[r²SCAN] Zr (Fm-3m): r2SCAN superconducting gap anisotropy on the Fermi surface = 16 %, ξ_0 (clean limit, r2SCAN) = 22 nm, London magnetic penetration depth of the defect-free crystal from r2SCAN = 46 nm, electron–phonon coupling constant times mean square phonon energy = 231.5 meV², Allen-Dynes logarithmic average frequency ω_ln calculated with the r2SCAN functional = 11.8 meV